We ran r²SCAN on WC-type ZrS [P-6m2] and found that its volume of the unit cell is 35.80 Å³ and its number of formula units Z is 1.
We ran HSE06+D3(BJ) on Ca3CdF4Cl4 [Pm] and found that its unit cell volume (Z = 1) is 235.1 Å³ and its volume per atom is 19.59 Å³.
When ZrWO5 [Pm] is calculated with GGA-PBEsol, the volume of the conventional unit cell is 95.89 Å³ and the number of formula units Z is 1.
When Ti2VC3 [P-3m1] is calculated with mBEEF, the conventional cell volume (6 atoms) is 57.76 Å³ and the volume per atom is 9.627 Å³.
We ran r²SCAN on Y3Au2Ga [P4/mmm] and found that its conventional cell volume is 137.9 Å³ and its number of formula units Z is 1.
We ran rVV10 on TaW3Se7Te [P3m1] and found that its conventional cell volume (Z = 1) is 267.9 Å³.
When SnS2 [Fd-3m] is calculated with GGA-PBEsol, the cell volume is 1110 Å³, the number of formula units Z is 16 and the volume per atom is 23.12 Å³.
When Ni8N [Fm-3m] is calculated with r2SCAN+rVV10, the conventional cell volume (36 atoms) is 361.7 Å³.
When Ba2TiSi2O8 [P4bm] is calculated with MACE-MPA-0 (machine-learned potential), the unit cell volume is 396.8 Å³ and the number of atoms in the cell is 26.
When Ga5AlAs2Sb4 [C2] is calculated with PET-MAD-S 1.6 (machine-learned potential), the unit-cell volume (Z = 2) is 642.8 Å³ and the volume per atom is 26.78 Å³.
When NiCl3 [R-3c] is calculated with GGA-PBE, the volume of the conventional unit cell (hexagonal axes, 24 atoms) is 483.1 Å³.
When Sc2Rh6C [Fm-3m] is calculated with r²SCAN, the unit cell volume (Z = 4) is 499.7 Å³.
When VCu7 [Fm-3m] is calculated with r²SCAN, the volume of the conventional unit cell (Z = 4) is 384.5 Å³ and the volume per atom is 12.01 Å³.
When TaCo5Cu2 [I4/mmm] is calculated with r²SCAN, the conventional cell volume is 188.9 Å³ and the number of atoms in the cell is 16.
We ran r²SCAN on half-Heusler YNiBi [F-43m] and found that its unit cell volume (Z = 4) is 269.1 Å³.
When Ca2Pd3Ge4 [Cmce] is calculated with r²SCAN, the unit-cell volume (36 atoms) is 660.2 Å³ and the volume per atom is 18.34 Å³.
When Pu4BiAs3 [Pm-3m] is calculated with rVV10, the unit-cell volume is 225.2 Å³ and the number of atoms in the cell is 8.
When Ga3AlNAs3 [Pmm2] is calculated with GFN1-xTB (tight binding), the unit cell volume is 160.8 Å³ and the number of atoms in the cell is 8.
We ran r²SCAN on ordered Sc0.375Ga0.25Al0.375N [Cmm2] and found that its volume of the conventional unit cell is 388.3 Å³ and its number of atoms in the cell is 32.
We ran EAM (force field) on MgAu4CuAl2 [R-3m] and found that its unit cell volume (hexagonal axes) is 411.4 Å³, its number of formula units Z is 3 and its volume per atom is 17.14 Å³.
When EuZnGe [Immm] is calculated with MACE-MPA-0 (machine-learned potential), the unit cell volume is 280.2 Å³ and the number of formula units Z is 4.
When Cs2HgI [Cmcm] is calculated with HSE, the unit cell volume (16 atoms) is 947.7 Å³.
We ran r²SCAN on Ga5AlP4Sb2 [P3m1] and found that its unit cell volume is 275.9 Å³ and its number of atoms in the cell is 12.
When YZr3 [P63/mmc] is calculated with GGA-PBEsol, the unit cell volume is 193.2 Å³, the number of atoms in the cell is 8 and the volume per atom is 24.15 Å³.